DFT results

We ran r2SCAN on Ca$_4$In$_3$Ge$_4$ in C2/m, No. 12 and found that its unscreened plasma energy of free electrons is 2.76 eV, its least unscreened plasma energy over polarisations is 2.37 eV, its lowest plasmon is 12.81 eV, its sunlight absorbed by an opaque piece is 46 %, its daylight through a 10 nm film is 20 % and its width of hyperbolic range is 0.00 eV.
When La$_2$Rh$_3$ZnAs$_4$ in P-4m2, No. 115 is calculated with r2SCAN, the unscreened plasma energy of free electrons is 3.91 eV, the least unscreened plasma energy over polarisations is 2.74 eV, the lowest plasmon is 16.22 eV, the sunlight absorbed by an opaque piece is 49 %, the daylight through a 10 nm film is 32 % and the width of hyperbolic range is 0.00 eV.
We ran r2SCAN on MgPd$_2$Al$_2$ in P4/mbm, No. 127 and found that its unscreened plasma energy of free electrons is 5.24 eV, its least unscreened plasma energy over polarisations is 5.14 eV, its lowest plasmon is 14.17 eV, its plasmonic quality −ε1/ε2 at 633 nm is 0.35, its sunlight absorbed by an opaque piece is 38 % and its daylight through a 10 nm film is 29 %.
When Sr3Rh2Zn in R-3c is calculated with r2SCAN, the unscreened plasma energy of free electrons is 2.77 eV, the least unscreened plasma energy over polarisations is 1.99 eV, the lowest plasmon is 7.59 eV, the plasmonic quality −ε1/ε2 at 633 nm is 0.05, the sunlight absorbed by an opaque piece is 51 % and the daylight through a 10 nm film is 42 %.
We ran r2SCAN on ordered ZnIn$_{0.5}$Al$_{0.5}$ in R-3m, No. 166 and found that its unscreened plasma energy of free electrons is 9.41 eV, its least unscreened plasma energy over polarisations is 6.83 eV, its lowest plasmon is 12.43 eV, its plasmonic quality −ε1/ε2 at 633 nm is 0.63, its sunlight absorbed by an opaque piece is 16 % and its daylight through a 10 nm film is 8 %.
When La$_2$Cu$_3$Au$_2$ in C2/m, No. 12 is calculated with r2SCAN, the unscreened plasma energy of free electrons is 3.74 eV, the least unscreened plasma energy over polarisations is 3.21 eV, the lowest plasmon is 11.01 eV, the plasmonic quality −ε1/ε2 at 633 nm is 0.66, the sunlight absorbed by an opaque piece is 38 % and the daylight through a 10 nm film is 37 %.
We ran r2SCAN on Mg$_5$RhAg in P4/mmm, No. 123 and found that its unscreened plasma energy of free electrons is 6.18 eV, its least unscreened plasma energy over polarisations is 5.77 eV, its lowest plasmon is 10.82 eV, its plasmonic quality −ε1/ε2 at 633 nm is 1.1, its sunlight absorbed by an opaque piece is 25 % and its daylight through a 10 nm film is 35 %.
We ran r2SCAN on V2RhIr in Amm2 and found that its unscreened plasma energy of free electrons is 3.41 eV, its least unscreened plasma energy over polarisations is 2.87 eV, its lowest plasmon is 11.01 eV, its sunlight absorbed by an opaque piece is 38 %, its daylight through a 10 nm film is 9 % and its width of hyperbolic range is 0.00 eV.
When Ba$_2$IrAgN in P4/mmm, No. 123 is calculated with r²SCAN+rVV10, the unscreened plasma energy of free electrons is 4.29 eV, the least unscreened plasma energy over polarisations is 3.30 eV, the lowest plasmon is 10.67 eV, the interband onset is 0.75 eV, the plasmonic quality −ε1/ε2 at 633 nm is 0.24 and the sunlight absorbed by an opaque piece is 52 %.
When LaRuAl$_4$ in Pmma, No. 51 is calculated with r2SCAN, the unscreened plasma energy of free electrons is 3.51 eV, the least unscreened plasma energy over polarisations is 3.19 eV, the lowest plasmon is 14.80 eV, the sunlight absorbed by an opaque piece is 47 %, the daylight through a 10 nm film is 22 % and the width of hyperbolic range is 0.00 eV.
We ran r2SCAN on TiRh$_4$Zn$_2$Ge in P4/mmm, No. 123 and found that its unscreened plasma energy of free electrons is 3.79 eV, its least unscreened plasma energy over polarisations is 3.58 eV, its lowest plasmon is 13.67 eV, its sunlight absorbed by an opaque piece is 48 %, its daylight through a 10 nm film is 18 % and its width of hyperbolic range is 0.00 eV.
When HfTaTe$_4$ in C2/m, No. 12 is calculated with r²SCAN+rVV10, the unscreened plasma energy of free electrons is 3.59 eV, the least unscreened plasma energy over polarisations is 1.36 eV, the lowest plasmon is 18.01 eV, the sunlight absorbed by an opaque piece is 57 %, the daylight through a 10 nm film is 55 % and the width of hyperbolic range is 0.29 eV.